YAl(BO3)2 [No. 148], temperature: 300, grain: 20; DFT-r2SCAN; phonon thermal conductivity κph in the direction where it is highest, from the Boltzmann equation with r2SCAN at room temperature 12.54 W/(m·K); r2SCAN-BTE orientationally averaged lattice thermal conductivity at room temperature in the isotopically pure limit 11.74 W/(m·K); relative weight of four-phonon processes in the scattering of heat-conducting phonons at room temperature (r2SCAN Boltzmann transport) 3.4 %; phonon MFP at 50% of cumulative κL at room temperature from the Boltzmann transport equation with r2SCAN 50.3 nm; lattice thermal conductivity along the a axis at room temperature from the Boltzmann transport equation with r2SCAN 12.54 W/(m·K); lattice thermal conductivity along the b axis at room temperature (BTE, r2SCAN) 12.54 W/(m·K)
Ni3Ge [No. 139]; DFT-r2SCAN; V/N 11.0 Å^3/atom
MgMn4O8 [No. 166]; r2SCAN+U; principal component of the electric field gradient at the magnesium site -1.28 ×10²¹ V/m²; magnesium electric field gradient (EFG) asymmetry parameter 0.00; Mg quadrupolar coupling magnitude 6.18 MHz; highest Mg NQR frequency 1.85 MHz
MgNb2O6 [No. 14]; DFT-r2SCAN; electron DOS mass mde 4.3 m_0; conduction-band effective DOS at room temperature 2.2e+20 cm⁻³; energy difference between the first and second conduction bands 0.00 eV; hole mass 5.0 m_0; hole density-of-states effective mass 10 m_0; Nv at room temperature 8.3e+20 cm⁻³
Ba2SnSbO6 [No. 225]; MACE-MPA-0 (machine-learned potential); polycrystalline longitudinal sound velocity 5.760 km s⁻¹; transverse sound velocity vt of the polycrystalline aggregate 3.426 km s⁻¹; elastic-constant Debye temperature TD 455.7 K
La2Cu(SeO3)4 [No. 14]; DFT-r2SCAN; energy above the ground-state hull 0.0 meV per atom; E_coh per atom 4.68 eV/atom; volumetric mass density 4.71 g cm⁻³
LiIrNiGa [No. 216]; DFT (LDA); electronic DOS in a window of about ±0.4 eV centered on the Fermi energy 0.394 states/eV per atom
Sr2ZrTiN4 [P4mm], on the lattice of Ba2ZrTiN4; DFT-r2SCAN; frequency of the lowest Γ-point optical mode (negative values denote imaginary frequencies) 73.47 cm-1